Simulation summary

Compound & Space group & Method & Result \\
\hline
trolleite (Al$_{4}$(PO$_{4}$)$_{3}$(OH)$_{3}$) & - & r2SCAN & ⟨V$_{Bader}$⟩(Al) 3.2 Å³; ⟨V$_{Bader}$⟩(H) 2.0 Å³; ⟨V$_{Bader}$⟩(P) 2.6 Å³; ⟨V$_{Bader}$⟩(O) 14.1 Å³ \\
Mg7FeSi4O16 & P-1 & r²SCAN+U & Pugh's ratio B/G 1.66; longitudinal sound velocity 8.40 km/s; speed of sound (transverse waves) 4.85 km/s; average sound velocity 5.39 km/s; Debye characteristic temperature 734 K; lower limit of lattice thermal conductivity 2.1 W/(m·K) \\
TiRuZn & I4mm & r2SCAN & E$_{form}$ -0.51 eV atom⁻¹ \\
Al1 As1 Bi1 O6 & P$\bar{3}$1c & r2SCAN & magnitude of the Al quadrupole coupling constant 3.15 MHz; frequency of the uppermost Al NQR line 0.944 MHz; As-site V$_{zz}$ 1.85 ×10²¹ V/m²; As-site field-gradient asymmetry parameter 0.00; magnitude of the As quadrupole coupling constant 13.9 MHz; frequency of the uppermost As NQR line 6.96 MHz \\